tetragonal NdVO4 by r2SCAN meta-GGA -> shear modulus G 42.8 GPa, elastic modulus (E) 115 GPa, Poisson ratio 0.35, mass density 4.93 g/cm^3, modulus of hydrostatic compression 125 GPa, universal anisotropy index (5G_V/GR + KV/KR − 6) 4.7